chalcopyrite BeSiN2 in I-42d, #122 by r2SCAN => bulk elastic modulus 238 GPa